Simulation summary

TiAl on top of 4H-SiC(0001) by r2SCAN meta-GGA => interfacial energy 0.81 J/m²
Rh on top of AlGaAs₂(001) by r2SCAN meta-GGA => interfacial energy -0.13 J/m²
BeAu on top of 3C-SiC(100) by r2SCAN meta-GGA => interfacial energy 1.38 J/m²
PtCoO₂ on top of β-Ga₂O₃(001) by r2SCAN meta-GGA => interfacial energy 0.67 J/m²
Be₅Au on top of ZnO(0001) by r2SCAN meta-GGA => interfacial energy -3.75 J/m²
Ni2Si on Si(001), with segregated O by r2SCAN meta-GGA => interfacial energy 0.32 J/m²
Ni₃Si on top of SiGe(100) by r2SCAN meta-GGA => interfacial energy 1.04 J/m²
Zn on top of CdSe(0001̄) by r2SCAN meta-GGA => interfacial energy 0.0931 J/m²